{"formula": "TeSe₅", "sg": "P2", "xc": "r2SCAN", "calculated Kane energy of the transition across the least direct gap [eV]": 1.85, "calculated height of the onset of absorption above the band gap [eV]": 0.19}
{"formula": "LiRaF₃", "sg": "Pm3̄m", "case": "gap: HSE06, wavelength: 193, thickness: 500", "xc": "r2SCAN", "calculated Kane energy of the transition across the least direct gap [eV]": 0.03}
{"formula": "NbCl₅", "sg": "P1̄", "case": "gap: HSE06, wavelength: 589, thickness: 500", "xc": "r²SCAN+rVV10", "calculated Kane energy of the transition across the least direct gap [eV]": 0.01}
{"formula": "KCuTiTe3", "sg": "C2221", "xc": "r2SCAN", "calculated Kane energy of the transition across the least direct gap [eV]": 0.32}
{"formula": "olivine-type Ca₂SiSe₄", "xc": "r²SCAN+rVV10", "calculated Kane energy of the transition across the least direct gap [eV]": 0.07}
{"formula": "RaGe₂Br₆", "sg": "Cmmm", "xc": "r²SCAN+rVV10", "calculated Kane energy of the transition across the least direct gap [eV]": 4.06, "calculated height of the onset of absorption above the band gap [eV]": 0.13}
{"formula": "Li₄SrAs₂", "sg": "R3̄m", "xc": "r²SCAN+rVV10", "calculated Kane energy of the transition across the least direct gap [eV]": 1.48, "calculated height of the onset of absorption above the band gap [eV]": 1.02}
{"formula": "MoTeSe", "sg": "P6̄m2", "xc": "r2SCAN", "calculated Kane energy of the transition across the least direct gap [eV]": 0.04}
{"formula": "K₂SnI₄", "sg": "C2/m", "case": "gap: HSE06, wavelength: 589, thickness: 500", "xc": "r2SCAN", "calculated Kane energy of the transition across the least direct gap [eV]": 1.25}
{"formula": "CsSb₃Te₂", "sg": "P3̄m1", "xc": "r²SCAN+rVV10", "calculated Kane energy of the transition across the least direct gap [eV]": 2.56}
{"formula": "Ba₃B₂S₆", "sg": "R3̄c", "xc": "r²SCAN+rVV10", "calculated Kane energy of the transition across the least direct gap [eV]": 0.02}
{"formula": "Hg₂SnF₄", "sg": "I4/m", "xc": "r²SCAN+rVV10", "calculated Kane energy of the transition across the least direct gap [eV]": 0.25}
{"formula": "Hg₂Sb₄O₅Br₄", "sg": "P2₁/c", "xc": "r2SCAN", "calculated Kane energy of the transition across the least direct gap [eV]": 0.02}
{"formula": "Ag₂BeGeTe₄", "sg": "I4̄", "case": "gap: HSE06, wavelength: 589, thickness: 500", "xc": "r²SCAN+rVV10", "calculated Kane energy of the transition across the least direct gap [eV]": 2.34}
{"formula": "chalcopyrite LiGaSe₂", "case": "gap: HSE06, wavelength: 589, thickness: 500", "xc": "r2SCAN", "calculated Kane energy of the transition across the least direct gap [eV]": 3.25}
{"formula": "CdGa₂Ge₂Te₂Br₂", "sg": "P3̄m1", "xc": "r²SCAN+D4", "calculated Kane energy of the transition across the least direct gap [eV]": 1.49, "calculated height of the onset of absorption above the band gap [eV]": 0.23}